| crystal | method | remark | result |
|---|---|---|---|
| largely disordered Ti3Ni/a-ZrO2 stack, interfacial oxygen 4.5 nm⁻² | r²SCAN | a learned potential made the glass; this method failed its lab check | EWF 3.601 eV |
| Hf3Co on amorphous SiO2 | r²SCAN | a learned potential made the glass | EWF 3.742 eV; Φm,vac (separated metal slab) 3.498 eV |
| crystalline Hf3WC4/a-HfSiO4 stack, interfacial oxygen 7 nm⁻² | r²SCAN | a learned potential made the glass; this method failed its lab check | EWF 4.381 eV |
| Tc3Ta/a-SiO2 stack | r²SCAN | a learned potential made the glass | EWF 4.12 eV; Φm,vac (separated metal slab) 4.19 eV |
| AuBi/a-ZrO2 stack | r²SCAN | a learned potential made the glass; this method failed a lab check: effective work function on HfO₂ | EWF 4.36 eV |
| Co3In/a-Al2O3 stack | r²SCAN | a learned potential made the glass; this method failed a lab check: effective work function on HfO₂ | EWF 4.150 eV |
| crystalline V3YN4 on amorphous ZrO2 with 7 O/nm² between them | r²SCAN | a learned potential made the glass; this method failed its lab check | EWF 4.982 eV |
| Pd3Ir on amorphous HfO2 | r²SCAN | a learned potential made the glass; this method failed a lab check: effective work function on HfO₂ | EWF 4.809 eV |
| largely disordered BaHf/a-ZrO2 stack, interfacial oxygen 2 nm⁻² | r²SCAN | a learned potential made the glass; this method failed its lab check | EWF 3.471 eV |
| Pt3Ir/a-ZrO2 stack | r²SCAN | a learned potential made the glass; this method failed a lab check: effective work function on HfO₂ | EWF 5.047 eV |
| crystalline HfN on amorphous HfSiO4 with 7 O/nm² between them | r²SCAN | a learned potential made the glass; this method failed its lab check | EWF 4.375 eV |
| crystalline TiWC2/a-ZrO2 stack, interfacial oxygen 2 nm⁻² | r²SCAN | a learned potential made the glass; this method failed its lab check | EWF 4.838 eV |
| largely disordered CaPt/a-Al2O3 stack, interfacial oxygen 2 nm⁻² | r²SCAN | a learned potential made the glass; this method failed its lab check | EWF 3.397 eV |
| Al3Sb/a-Al2O3 stack | r²SCAN | a learned potential made the glass; this method failed a lab check: effective work function on HfO₂ | EWF 3.77 eV |
| crystalline Ir3Ni/a-HfO2 stack, interfacial oxygen 2 nm⁻² | r²SCAN | a learned potential made the glass; this method failed its lab check | EWF 5.142 eV |
| Mo3Ni/a-HfSiO4 stack | r²SCAN | a learned potential made the glass; this method failed a lab check: effective work function on HfO₂ | EWF 4.363 eV |